First-principles data

Crystal, Space group, Theory, Remark, Magnetic moment per formula unit [μB]
Rb5Na2Er3(IO3)F15, "P3m1, No. 156", r2SCAN+rVV10, 4f moments left out, 0.00